{"formula": "V (100)/monolayer InSe", "xc": "r2SCAN+rVV10 with HSE06 band edges", "remark": "the sheet didn't stay whole; this method failed a lab check: a barrier's change between two contacts, against spectra", "electron barrier [eV]": 0.975, "hole barrier [eV]": 1.437}
{"formula": "SiTe2", "sg": "C2/c, #15", "xc": "derived from AMSET without the carriers' screening of phonons (r2SCAN's bands fitted to HSE06's, with spin-orbit coupling), and from the phonons' Boltzmann equation (r2SCAN+rVV10)", "peak figure of merit with holes at 600 K for the lattice scaled from 300 K": 0.552}
{"formula": "CaO2", "sg": "Immm, #71", "case": "biaxially strained by -0.75% in the (100) plane", "xc": "DSH", "calculated smallest direct gap [eV]": 6.953}
{"formula": "SmMn6Sn6", "sg": "P6/mmm", "xc": "DFT (r2SCAN)", "shear modulus [GPa]": 47, "Young's modulus [GPa]": 114}
{"formula": "Ni3RhSm4", "sg": "Pmm2, #25", "xc": "DFT (r2SCAN)", "remark": "4f moments left out", "magnetic moment [μB per atom]": 0.0}
{"formula": "AgAlCd2S4", "sg": "Pmn2_1, #31", "xc": "DFT (r2SCAN)", "volume [Å³ per atom]": 23}
{"formula": "BaGaNaS3", "sg": "Pnma, #62", "xc": "DFT (r2SCAN)", "electron effective mass [electron masses]": 0.67}
{"formula": "HgS4Se4Zn7", "sg": "P-42m, #111", "xc": "DFT (r2SCAN)", "shear modulus [GPa]": 29, "Young's modulus [GPa]": 76}
{"formula": "As2CeMnO8", "sg": "I-4m2, #119", "xc": "r2SCAN+U shifted to the HSE06 gap", "refractive index at 589 nm (across c)": 2.05, "refractive index at 589 nm (along c)": 2.17}
{"formula": "AgGaO4Zn2", "sg": "I-42m, #121", "case": "hole carriers", "xc": "HSE06 + SOC", "Seebeck coefficient at 900 K (doping 1e+18 per cm³) [μV/K]": 849, "Seebeck coefficient at 900 K (doping 1e+19 per cm³) [μV/K]": 653, "Seebeck coefficient at 900 K (doping 1e+20 per cm³) [μV/K]": 454, "Seebeck coefficient at 900 K (doping 1e+21 per cm³) [μV/K]": 256}
{"formula": "B3CaCrO7", "sg": "Cmme, #67", "case": "for T = 300 K", "xc": "r2SCAN+U", "cubic forces at classical thermal displacements percent of harmonic": 11, "four phonon percent of heat carrying phonons scattering": 11, "tunnelling percent of conductivity": 6}
{"formula": "Ag2CuF6Pd", "sg": "P2_1/c, #14", "xc": "hybrid DFT (HSE06)", "calculated band gap [eV]": 3.4}
{"formula": "F-43m InP(110) on I-42d SiO2(100)", "xc": "r2SCAN+rVV10", "shortest distance across [Å]": 1.68}
{"formula": "Nb8Au", "sg": "I4/mmm", "xc": "DFT (r2SCAN)", "states at Fermi level with spin-orbit coupling [per eV per atom]": 0.81}
{"formula": "Br2ClSc", "sg": "C2/m, #12", "xc": "r2SCAN+rVV10", "elastic constant (C44) [GPa]": 3.7, "elastic constant (C55) [GPa]": 4.7, "elastic constant (C66) [GPa]": 12.5, "elastic constant (C15) [GPa]": -0.1, "elastic constant (C25) [GPa]": -0.4, "elastic constant (C35) [GPa]": -0.4}
{"formula": "Ge4S3Se", "sg": "P-1, #2", "case": "V_Ge defect, 2i site at (0.24, 0.86, 0.37), under the growth conditions most favorable for the defect", "xc": "r2SCAN+rVV10 with HSE06 band edges", "formation energy with Fermi level in mid gap [eV]": 0.26}